When RbTe (P-62m, hexagonal) is calculated with r2SCAN, the conventional cell volume is 579.5 Å³, the number of atoms in the cell is 12 and the volume per atom is 48.29 Å³.
We ran MACE-MPA-0+D3(BJ) (machine-learned potential) on B4AsN3 (P-43m, cubic) and found that its cell volume is 61.97 Å³ and its number of formula units Z is 1.
When In3AlSb4 (Pmm2, orthorhombic) is calculated with PET-OMAD-S+D3(BJ) (machine-learned potential), the cell volume V is 255.5 Å³, the number of formula units Z is 1 and the volume per atom is 31.94 Å³.
We ran r2SCAN on Cs4PrDy2BiSeS7 (P3m1, trigonal) and found that its unit cell volume is 488.0 Å³ and its number of formula units Z is 1.
We ran r2SCAN on molybdenum triselenide (MoSe3) (P2_1/c, monoclinic) and found that its cell volume V is 730.2 Å³ and its number of formula units Z is 8.
When Ca4ScNbSe8 (C2/m, monoclinic) is calculated with PBEsol, the unit cell volume is 735.3 Å³ and the number of atoms in the cell is 28.
When ZrIrAs (P4/nmm, tetragonal) is calculated with PET-OMat-S (machine-learned potential), the volume of the conventional unit cell is 123.1 Å³, the number of formula units Z is 2 and the volume per atom is 20.51 Å³.
When nickel(II) aluminate (NiAl2O4) (R3m, rhombohedral) is calculated with r²SCAN+U, the conventional cell volume (hexagonal axes, Z = 6) is 394.4 Å³.
When Fe4CoNi3 (P4mm, tetragonal) is calculated with PBEsol, the volume of the unit cell is 86.11 Å³ and the number of atoms in the cell is 8.
When RbK4Pu3O12 (Im-3m) is calculated with r2SCAN, the unit-cell volume is 666.8 Å³ and the number of formula units Z is 2.
When Pb4Cd2TeSe5 (C2, monoclinic) is calculated with r2SCAN, the unit-cell volume is 678.7 Å³ and the number of formula units Z is 2.
When Sn4AtI7 (Cm) is calculated with LDA, the volume of the unit cell is 926.6 Å³, the number of atoms in the cell is 24 and the volume per atom is 38.61 Å³.
When Ti2CSb2 (I4/mmm) is calculated with r²SCAN+rVV10, the unit cell volume (Z = 2) is 218.2 Å³.
When SrZn2 (P6/mmm) is calculated with PBEsol, the cell volume V is 72.33 Å³ and the number of formula units Z is 1.
When dilanthanum trisulfide (La2S3) (Pnma, orthorhombic) is calculated with LDA, the unit-cell volume (20 atoms) is 476.6 Å³ and the volume per atom is 23.83 Å³.
When Nb6PtAl (Pm-3, cubic) is calculated with PET-OMAD-S (machine-learned potential), the unit-cell volume (8 atoms) is 135.5 Å³.
When TlBi (R-3m, rhombohedral) is calculated with LDA, the unit cell volume (hexagonal axes, 6 atoms) is 175.3 Å³ and the volume per atom is 29.21 Å³.
When CaHg3F8 (Pm-3m, cubic) is calculated with r2SCAN, the cell volume V is 168.6 Å³ and the number of formula units Z is 1.
We ran WC on ScBN2 (P3m1, trigonal) and found that its volume of the conventional unit cell is 39.89 Å³ and its number of formula units Z is 1.
When Ba2MgHgO4 (P2/m, monoclinic) is calculated with PBEsol, the volume of the unit cell is 181.6 Å³, the number of atoms in the cell is 8 and the volume per atom is 22.70 Å³.
When SrV2MoO8 (C2/m, monoclinic) is calculated with PBEsol (remark: doubtful: it relaxed to a cell whose proportions differ from the given one's by over 8%), the cell volume (24 atoms) is 354.1 Å³.
We ran PBEsol on Ga2Se2S (I4_1md, tetragonal) and found that its unit cell volume is 547.1 Å³ and its number of atoms in the cell is 20.
We ran PET-OMat-S (machine-learned potential) on La2NiO4 (Fmmm) and found that its volume of the conventional unit cell is 383.8 Å³ and its number of atoms in the cell is 28.
We ran MACE-MPA-0 (machine-learned potential) on Tl2Au2SnS4 (Ibam, orthorhombic) and found that its cell volume (Z = 4) is 1006 Å³ and its volume per atom is 27.94 Å³.
When Li2ZnGa2 (R-3m, rhombohedral) is calculated with r2SCAN, the volume of the conventional unit cell (hexagonal axes, 15 atoms) is 225.6 Å³.
When Ba2CaSe3 (P-3m1) is calculated with r2SCAN, the volume of the conventional unit cell is 197.9 Å³, the number of atoms in the cell is 6 and the volume per atom is 32.98 Å³.
We ran PBEsol on SiTa (I-4m2, tetragonal) and found that its cell volume is 65.96 Å³, its number of atoms in the cell is 4 and its volume per atom is 16.49 Å³.
We ran MACE-MPA-0 (machine-learned potential) on LaMnTiGe2 (I-4m2, tetragonal) and found that its volume of the conventional unit cell (10 atoms) is 198.4 Å³ and its volume per atom is 19.84 Å³.
When Mg2ZrO4 (C2/m, monoclinic) is calculated with PBEsol, the cell volume (14 atoms) is 180.1 Å³.
When Fe3NiP4 (Pm, monoclinic) is calculated with r2SCAN, the conventional cell volume is 92.32 Å³, the number of formula units Z is 1 and the volume per atom is 11.54 Å³.
We ran r2SCAN on Nb5Re2Os (I4/mmm) and found that its unit-cell volume is 264.0 Å³ and its number of formula units Z is 2.
When Na2MnSc2O5 (P3m1, trigonal) is calculated with r2SCAN, the cell volume (Z = 1) is 118.4 Å³.